compound  symmetry  method  unit cell volume [Å³]  number of atoms in the cell
ordered In₀.₂₅Al₀.₇₅N  P3m1, #156  SevenNet-0 (machine-learned potential)  191.0  16
Li₃Se₄V  P-43m, #215  r2SCAN+rVV10  225.4  8